Simulation summary

When orthorhombic MnAl6 is calculated with r²SCAN, the shear modulus is 69 GPa and the Young's modulus is 165 GPa.
When NaNF (P21/c) is calculated with r²SCAN, the electron density of states mass is 5.3 m_e, the effective density of conduction states at 300 K is 3e+20 per cm³, the distance to the next conduction band is 0.41 eV, the hole mass is 5.3 m_e, the hole density of states mass is 9.1 m_e and the effective density of valence states at 300 K is 6.9e+20 per cm³.
We ran LDA on CHI3 (P63) (at 3 GPa) and found that its computed band gap is 1.4 eV.
We ran r2SCAN with HSE06 band edges on the point defect V_O in heidornite (Na2Ca3B5O8(SO4)2(OH)2Cl) (8f (0.22, 0.03, 0.39)) (remark: further charges may be stable) and found that its transition level above valence band (+2/0) is 2.77 eV and its transition level below conduction band (+2/0) is 4.74 eV.
When CuSnS3 (R-3) (-0.75% [0001] uniaxial strain) is calculated with r2SCAN+D3(BJ), the density of states within about 0.2 eV of the Fermi level is 0.663 states/eV per atom.
When MoWSi4 (Cmmm) is calculated with GGA-PBEsol, the formation energy is -0.5 eV per atom.
When the point defect Co_Si in Si2(CN2)N2 (Aea2) is calculated with r2SCAN with HSE06 band edges (remark: further charges may be stable), the transition level above valence band (+1/0) is 0.55 eV, the transition level below conduction band (+1/0) is 5.23 eV, the transition level above valence band (0/-1) is 1.57 eV, the transition level below conduction band (0/-1) is 4.20 eV, the transition level above valence band (-1/-2) is 3.21 eV and the transition level below conduction band (-1/-2) is 2.56 eV.
We ran r²SCAN on SnTaN2 (P63/mmc) (remark: the magnetic order is undecided) and found that its largest atomic moment is 0.21 μB, its magnetisation is 0.11 T, its size of the spin polarisation at Fermi level is 12 % and its lead of parallel spins over the best other order is 1 meV per magnetic atom.